- Cu8Zn7Mo12O48 (P1): r²SCAN cell volume V (Z = 1) 947.3 Å³, volume per atom 12.63 Å³